P6_3/mmc Zr2InN(0001) deposited on I4/mmm Bi2O2Te(101) / r2SCAN+rVV10 / smallest cross-interface atomic separation 2.05 Å
I4/mmm SnF4(001) deposited on F-43m InP(100) / r2SCAN+rVV10 / smallest cross-interface atomic separation 2.10 Å / interface dipole 1.45 eV
Pnnm CuSe2(101) on P-4m2 InGaSb2(001) [zincblende (100)] / r2SCAN+rVV10 / smallest cross-interface atomic separation 2.83 Å / interface dipole 0.87 eV
P6_3/mmc Ti3SiC2(0001) deposited on P2_1/c LaTaO4(001) / r2SCAN+rVV10 / smallest cross-interface atomic separation 1.91 Å / interface dipole 1.86 eV
F-43m ZnTe(100) deposited on I-42d ZnSnSb2(100), coincidence cell 3 / r2SCAN+rVV10 / min. cross-interface atomic distance 2.56 Å
Pm-3m LiTl(100) deposited on R-3 CrGeTe3(0001) / r2SCAN+rVV10 / smallest cross-interface atomic separation 2.54 Å / interface dipole -2.15 eV
Pm-3m Sc3InN(110) deposited on Pbam Bi2Al4O9(010) / r2SCAN+rVV10 / smallest cross-interface atomic separation 1.91 Å / interface dipole 0.0963 eV
Pm-3m AuZn(100) deposited on R-3m BaSiF6(10-10) / r2SCAN+rVV10 / smallest cross-interface atomic separation 2.33 Å / interface dipole 0.61 eV
P-3m1 Co2AlSi2(01-11) deposited on P4/nmm Bi2OS2(001) / r2SCAN+rVV10 / smallest cross-interface atomic separation 2.29 Å
P6_3/mmc Zr2InN(10-10) deposited on Pmc2_1 AlGaN2(010) [wurtzite (10-10)] / r2SCAN+rVV10 / smallest cross-interface atomic separation 2.09 Å / interface dipole -0.481 eV
Imma BaAg2(011) deposited on P6_3mc BeO(10-10) / r2SCAN+rVV10 / smallest cross-interface atomic separation 2.61 Å / interface dipole -0.60 eV
P-43m Cu3TaSe4(100) deposited on F-43m GaAs(100), coincidence cell 2 / r2SCAN+rVV10 / smallest cross-interface atomic separation 2.34 Å